First-principles data

rhombohedral WS2, two-dimensional crystal, 3L; LDA; cleavage energy: 0.2 J/m2
NaBe4P3 (P4/mmm, No. 123); r²SCAN+rVV10; calculated band gap: 0.8 eV
In5GaAs6 (P31m, No. 157); mBJ; hole mass (harmonic mean over directions): 0.141 m_e
Cs2Rb5K2Br9 (Amm2, No. 38); r²SCAN+rVV10; calculated least direct gap: 4.11 eV
LiGe (P4/mmm, No. 123), compare: structure; PBE against the same structure; energy in PBE above the lower structure in its try's report: 11 meV per atom
RhIrO4 (Cmmm); r²SCAN; density: 9.47 g/cm³; cohesive energy: 4.97 eV/atom; states at Fermi level: 0.43 per eV per atom
V2ZnC (P63/mmc); PBEsol; phonon-limited resistivity at 300 K along the best direction: 48.01 μΩ cm; ratio of the highest to the lowest resistivity by direction: 1.08; phonon-limited resistivity at 77 K by Ziman's formula: 5.71 μΩ cm; rise of the phonon-limited resistivity with temperature at 300 K: 0.40 % per K; Drude lifetime of the electrons at 300 K: 18.2 fs; plasma energy in PBEsol: 2.33 eV
fcc Li, +3.6% isotropic strain within the (110) plane; SevenNet-l3i5 (machine-learned potential); energy relative to the unstrained cell: 3.547 meV/atom; mean in-plane stress, positive in tension: 0.798 GPa